{"formula": "CaSn(AsO4)2", "sg": "C2/m", "case": "free carriers (electrons)", "xc": "HSE06 + SOC", "Seebeck coefficient at 600 K and a carrier concentration of 1e+18 cm⁻³ [μV K⁻¹]": -484, "Seebeck coefficient at 600 K and a carrier concentration of 1e+19 cm⁻³ [μV K⁻¹]": -289, "Seebeck coefficient at 600 K and a carrier concentration of 1e+20 cm⁻³ [μV K⁻¹]": -118}
{"formula": "BaCa2(AsO4)2", "sg": "R-3", "case": "hole transport", "xc": "r2SCAN + SOC", "remark": "The holes are so heavy that they may hop rather than move in bands, which the calculation assumes", "Seebeck coefficient at 600 K and a carrier concentration of 1e+18 cm⁻³ [μV K⁻¹]": 867, "Seebeck coefficient at 600 K and a carrier concentration of 1e+19 cm⁻³ [μV K⁻¹]": 668, "Seebeck coefficient at 600 K and a carrier concentration of 1e+20 cm⁻³ [μV K⁻¹]": 470, "Seebeck coefficient at 600 K and a carrier concentration of 1e+21 cm⁻³ [μV K⁻¹]": 272}
{"formula": "Ca5Si2N6", "sg": "C2/c", "case": "hole transport", "xc": "r2SCAN + SOC", "Seebeck coefficient at 600 K and a carrier concentration of 1e+18 cm⁻³ [μV K⁻¹]": 651, "Seebeck coefficient at 600 K and a carrier concentration of 1e+19 cm⁻³ [μV K⁻¹]": 453, "Seebeck coefficient at 600 K and a carrier concentration of 1e+20 cm⁻³ [μV K⁻¹]": 259, "Seebeck coefficient at 600 K and a carrier concentration of 1e+21 cm⁻³ [μV K⁻¹]": 95}
{"formula": "HgCdOSe", "sg": "Pca21", "case": "holes", "xc": "r2SCAN + SOC", "remark": "The undoped crystal's own electrons and holes change the coefficient by 10 μV/K or more up to 10²⁰ per cm³ at 300 K, up to 10²¹ at 600 K and up to 10²¹ at 900 K, and the second set's often at heavier doping and lower temperature too. Those values, of which some even have their sign reversed, hang on the overlap, and on giving electrons and holes the same relaxation time. r2SCAN can close a real gap. HSE06 gives these bands a gap of 0.16 eV", "Seebeck coefficient at 600 K and a carrier concentration of 1e+18 cm⁻³ [μV K⁻¹]": -48, "Seebeck coefficient at 600 K and a carrier concentration of 1e+19 cm⁻³ [μV K⁻¹]": -41, "Seebeck coefficient at 600 K and a carrier concentration of 1e+20 cm⁻³ [μV K⁻¹]": 53, "Seebeck coefficient at 600 K and a carrier concentration of 1e+21 cm⁻³ [μV K⁻¹]": 135}